First-principles data

* MnFe3C (Pm-3m): OFR2 theoretical E_gap 0.00 eV
* pyrochlore Pr2Sn2O7: TASK (remark: 4f levels left out) theoretical E_gap 4.38 eV
* monoclinic AgSnO(PO4) (C2/c, #15): r2SCAN cV(298 K) 0.417 kJ/(kg K)
* monoclinic MoNi2Rh6 (C2/m, #12): r2SCAN magnetization 0.14 T, spin polarisation at the Fermi level -3 %
* Heusler LiAg2Sn: r2SCAN interband ε2 at 0.5 eV 30, interband ε2 at 0.75 eV 19, interband ε2 at 1 eV 6.6, interband ε2 at 1.25 eV 3.1, interband ε2 at 1.5 eV 1.8, interband ε2 at 2 eV 4.0
* a-Si33.8Al3.8O40.6N21.8: a learned potential volumetric mass density 2.623 g/cm^3, number density 78.722 atoms/nm³, average cation coordination number 4.005
* cubic Mo2Fe21B6 (Fm-3m, #225): r2SCAN D(EF) 0.43 per eV per atom
* monoclinic ordered PbS0.25Se0.5Te0.25 (P2/m, #10), +1.6% biaxial strain in the (001) plane, other dimensions held: r2SCAN lowest zone-center optical phonon frequency (negative if imaginary) -66.42 cm^-1
* Sb(0001)/ZnF2(110) interface: r2SCAN+rVV10 with HSE06 band edges n-SBH 0.93 eV
* C22H12S2 (P1): r2SCAN+rVV10 mean Bader atomic volume of carbon 10.8 Å³, mean Bader atomic volume of hydrogen 6.5 Å³, mean Bader atomic volume of sulfur 23.7 Å³
* cubic As5Se8 (F-43m, #216): r2SCAN+rVV10 (remark: metallic, and in good metals electrons carry most of the heat) B/G ratio 5.41, vl 3.10 km/s, speed of sound (transverse waves) 1.19 km/s, mean acoustic wave velocity 1.35 km/s, θ_Debye 136 K, amorphous limit of the lattice thermal conductivity 0.35 W/mK
* Rh6Zn5B (Immm): r2SCAN boron electric field gradient (Vzz) 0.44 ×10²¹ V/m², ηQ(B) 0.76, abs(CQ) for B 0.433 MHz, frequency of the uppermost B NQR line 0.236 MHz